Calculated properties

At the DFT (r2SCAN) level, pyrochlore Er2Mn2O7 (remark: 4f moments left out; the magnetic order is undecided) shows a net magnetic moment of 6.00 μB/formula unit.
According to DFT (r2SCAN), orthorhombic Pd2Pt2Se [Cmcm] has a magnetic moment of 0.00 μB/formula unit.
According to r²SCAN+rVV10, monoclinic C9H15GdO12 [Cc] has a magnetic moment of 7.00 μB per formula unit.
According to hybrid DFT (HSE06), cubic PdCoIn2 [Fm-3m] (remark: another spin order may be lower) has a magnetic moment of 1.76 μB per formula unit.
According to DFT (r2SCAN), Hf2Pd3 [I4/mmm] has a total moment μ_tot of 0.00 μB per formula unit.
At the DFT (r2SCAN) level, MgRh2IrGaGe [Pnma] shows a total magnetic moment per formula unit of 0.00 μB.
According to DFT (r2SCAN), Co4RhPt3 [C2/m] has a magnetic moment per formula unit of 9.67 μB.
At the r²SCAN+rVV10 level, rhombohedral PoTeSe [R3m] shows a magnetic moment per formula unit of 0.00 μB.
At the DFT (PBE) level, monoclinic Re3P [C2/m] shows a magnetic moment of 0.00 μB per formula unit.
At the r²SCAN+rVV10 level, hexagonal Ba5As3Br [P63/mcm] shows a net moment per formula unit of 0.00 μB.
At the DFT (PBE) level, orthorhombic Pd3Ga [Cmcm] shows a net magnetic moment of 0.00 μB/formula unit.
According to DFT (r2SCAN), orthorhombic BaEuAg2 [Pmn21] has a magnetic moment of 7.4 μB per formula unit.